BaZr(BO3)2 (R-3c, rhombohedral) by G0W0@r2SCAN, before the exciton → calculated G0W0 band gap without excitonic effects 7.15 eV
HgCl2 (Pnma, orthorhombic), +4.5% (100) biaxial strain by HLE17 → calculated energy band gap 3.7 eV; vs experiment: unstrained HgCl2 (Pnma): band gap 4.4 eV
MgPd6In (P-6m2, hexagonal) by r²SCAN → 4d orbital population per Pd atom (occupied states) 9.4, centre of gravity of the occupied Pd 4d states with respect to the Fermi energy -2.44 eV, 5s orbital population per In atom (occupied states) 1.1, centre of gravity of the occupied In 5s states with respect to the Fermi energy -6.22 eV, 5p orbital population per In atom (occupied states) 2.0, centre of gravity of the occupied In 5p states with respect to the Fermi energy -3.60 eV
LuBrI2 (P21/m, monoclinic), +1.5% (010) biaxial strain by r2SCAN+D3(BJ) → minimum optical phonon frequency ω_min at the Γ point (imaginary modes negative) 26.89 1/cm
wurtzite AlN (P63mc), Zr on Al's site by HSE (remark: shallow levels aren't counted) → most positive stable charge state 1 e, most negative stable charge state -1 e
Zr10RhSnSb4 (I422, tetragonal) by r²SCAN → zirconium 4d density of states at the Fermi energy per eV per zirconium atom 0.91, rhodium 4d density of states at the Fermi energy per eV per rhodium atom 0.79, tin 5s density of states at the Fermi energy per eV per tin atom 0.014, tin 5p density of states at the Fermi energy per eV per tin atom 0.16, antimony 5s density of states at the Fermi energy per eV per antimony atom 0.010, antimony 5p density of states at the Fermi energy per eV per antimony atom 0.078
Ba8Mn3N8 (C2/m, monoclinic) by r²SCAN → magnetization 0.010 T, Fermi-level spin polarization -78 %
Rb2CoBr2F2 (C2/m, monoclinic) by r2SCAN+U+rVV10 → E_above_hull 52 meV atom⁻¹, density ρ 4.20 g/cc